Calculated properties

Within hybrid DFT (HSE06), ZnHgCd$_{2}$Te$_{4}$ (space group Cm, No. 8) is found to have a cell volume of 538.4 Å³, a number of formula units Z of 2 and a volume per atom of 33.65 Å³. Au$_{4}$PtCr$_{3}$ (space group Cmmm, No. 65) was studied in DFT (PBEsol) (remark: not the ground state; doubtful: it relaxed to a cell whose proportions differ from the given one's by over 8%), where its cell volume equals 255.1 Å³ and its number of atoms in the cell equals 16. InAu$_{2}$YSe$_{5}$ (space group P$\bar{1}$, No. 2) was studied in r2SCAN+rVV10, where its cell volume (Z = 6) equals 1484 Å³ and its volume per atom equals 27.48 Å³. Within DFT (r2SCAN), CuY$_{2}$Si$_{3}$ (space group P$\bar{6}$m2, No. 187) is found to have a cell volume (6 atoms) of 112.1 Å³. PtCdCl$_{6}$ (space group R$\bar{3}$m, No. 166) was studied in PET-MAD-S 1.6+D3(BJ) (machine-learned potential), where its cell volume (hexagonal axes, Z = 3) equals 717.5 Å³ and its volume per atom equals 29.90 Å³. GaIn$_{3}$AsSb$_{3}$ (space group R3m, No. 160) was studied in DFT (PBEsol), where its cell volume (hexagonal axes) equals 755.4 Å³ and its number of atoms in the cell equals 24. Within PET-OMat-S (machine-learned potential), Sr$_{4}$Se$_{3}$ (space group R$\bar{3}$m, No. 166) is found to have a cell volume (hexagonal axes, Z = 3) of 742.0 Å³ and a volume per atom of 35.33 Å³. Within r2SCAN+D3(BJ), K$_{2}$BaS$_{2}$ (space group P$\bar{3}$m1, No. 164) is found to have a cell volume (5 atoms) of 160.4 Å³.